First-principles data

rhombohedral CsKAs (#166); r²SCAN; crystal density: 3.57 g cm⁻³; E_hull (compound itself excluded from the hull): 26 meV atom⁻¹; cohesive energy of the solid: 1.95 eV per atom
orthorhombic KFeO₂ (#61); r²SCAN+U; crystal density: 3.37 g cm⁻³; E_hull (compound itself excluded from the hull): -57 meV atom⁻¹
tetragonal PbTiO₃; r²SCAN; crystal density: 7.60 g cm⁻³; E_hull (compound itself excluded from the hull): -27 meV atom⁻¹; cohesive energy of the solid: 5.75 eV per atom; vs experiment: density = 7.999 g/cm³ (tetragonal, single crystal)
monoclinic Bi₄Te₅S (#8); vdW-DF-cx; crystal density: 7.66 g cm⁻³; E_hull (compound itself excluded from the hull): 26 meV atom⁻¹